{"compound": "MgSc₂TiO", "space_group": "P4/mmm", "method": "MACE-MPA-0 (machine-learned potential)", "volume of the conventional unit cell (5 atoms) [Å³]": 87.44}
{"compound": "Y₄SiGeS₂", "space_group": "I-4m2", "method": "HSE06", "volume of the conventional unit cell [Å³]": 372.0, "number of formula units Z": 2}
{"compound": "UNiGe", "space_group": "Pnma", "method": "r2SCAN", "volume of the conventional unit cell [Å³]": 214.9, "number of atoms in the cell": 12}
{"compound": "As2S5", "space_group": "Pccn", "method": "HSE06", "volume of the conventional unit cell [Å³]": 1021, "number of atoms in the cell": 28}
{"compound": "PtGaAl", "space_group": "Cmce", "method": "r2SCAN", "volume of the conventional unit cell [Å³]": 402.0, "number of atoms in the cell": 24, "volume per atom [Å³]": 16.75}
{"compound": "LaSc2S4Br", "space_group": "P4/mmm", "method": "PET-MAD-S 1.6 (machine-learned potential)", "volume of the conventional unit cell [Å³]": 237.8, "number of atoms in the cell": 8, "volume per atom [Å³]": 29.73}
{"compound": "GaSnSb", "space_group": "P-3m1", "method": "MACE-MPA-0 (machine-learned potential)", "volume of the conventional unit cell [Å³]": 193.3, "number of atoms in the cell": 6}
{"compound": "Lu2Mg7", "space_group": "R3m", "method": "r2SCAN", "volume of the conventional unit cell (hexagonal axes, Z = 6) [Å³]": 1319, "volume per atom [Å³]": 24.42}
{"compound": "IrTeCl", "space_group": "P3m1", "method": "r2SCAN", "volume of the conventional unit cell [Å³]": 76.17, "number of atoms in the cell": 3}
{"compound": "CdZn₃S₂Te₂", "space_group": "Cmm2", "method": "PET-OMAD-S (machine-learned potential)", "volume of the conventional unit cell [Å³]": 396.0, "number of formula units Z": 2}
{"compound": "Ti₃Cu₂", "space_group": "I4/mmm", "method": "r2SCAN", "volume of the conventional unit cell (10 atoms) [Å³]": 148.8, "volume per atom [Å³]": 14.88}
{"compound": "CaPt2BiSb", "space_group": "P21/m", "method": "PBEsol", "volume of the conventional unit cell (10 atoms) [Å³]": 233.8, "volume per atom [Å³]": 23.38}
{"compound": "BC8 Si", "method": "spline MEAM (force field)", "volume of the conventional unit cell [Å³]": 272.5, "number of atoms in the cell": 16, "volume per atom [Å³]": 17.03}
{"compound": "SbAl3As4", "space_group": "P-43m", "method": "PET-OMAD-S (machine-learned potential)", "volume of the conventional unit cell [Å³]": 199.8, "number of atoms in the cell": 8, "volume per atom [Å³]": 24.97}
{"compound": "TiMg₂", "space_group": "P6/mmm", "method": "r2SCAN", "volume of the conventional unit cell [Å³]": 60.31, "number of atoms in the cell": 3}
{"compound": "MoAg", "space_group": "Pmma", "method": "PET-OMAD-S (machine-learned potential)", "volume of the conventional unit cell [Å³]": 63.09, "number of atoms in the cell": 4}
{"compound": "cubic SiP₂", "method": "vdW-DF2", "volume of the conventional unit cell [Å³]": 208.1, "number of formula units Z": 4}
{"compound": "LaCoAl₄", "space_group": "Pmma", "method": "r2SCAN", "volume of the conventional unit cell (12 atoms) [Å³]": 217.1, "volume per atom [Å³]": 18.09}
{"compound": "Fr₃CsH₄O₄", "space_group": "P1", "method": "r2SCAN", "volume of the conventional unit cell (12 atoms) [Å³]": 235.7, "volume per atom [Å³]": 19.64}
{"compound": "Cu", "space_group": "P4132", "method": "PET-MAD-S 1.6 (machine-learned potential)", "volume of the conventional unit cell (20 atoms) [Å³]": 233.1, "volume per atom [Å³]": 11.66}
{"compound": "PdAu₂TiO₆", "space_group": "C2/m", "method": "rev-vdW-DF2", "volume of the conventional unit cell [Å³]": 276.0, "number of atoms in the cell": 20, "volume per atom [Å³]": 13.80}
{"compound": "MgGaAlSe₂STe", "space_group": "P1", "method": "PBEsol", "volume of the conventional unit cell (7 atoms) [Å³]": 180.8}
{"compound": "ZrMo₃S₇Te", "space_group": "P3m1", "method": "rev-vdW-DF2", "volume of the conventional unit cell (12 atoms) [Å³]": 236.0, "volume per atom [Å³]": 19.66}
{"compound": "Li2CuTaTe4", "space_group": "P-42m", "method": "r2SCAN", "volume of the conventional unit cell (8 atoms) [Å³]": 261.3}